Computed values

At the r2SCAN+U shifted to the HSE06 gap level, triclinic V4O3F9 (P1) shows a refractive index at long wavelengths of 1.93, an electronic permittivity of 3.71, a refractive index at 589 nm of 2.09, a birefringence at long wavelengths of 0.293, a birefringence at 589 nm of 0.428 and an onset of direct absorption at 1 per μm of 2.67 eV.